La₂Pd₆AuB in C2/m | r2SCAN | energy above the convex hull 34 meV atom⁻¹ | crystal binding energy relative to isolated atoms 4.91 eV per atom | density of states at the Fermi level 0.27 per eV per atom | band-structure Sommerfeld coefficient γ_band 6.3 mJ/(mol K²) | theoretical density 9.81 g cm⁻³ | E_form (SOC) -0.704 eV per atom